Calculated properties

1. Sc$_4$CSe$_3$ in No. 65: GGA-PBEsol formation enthalpy -1.48 eV per atom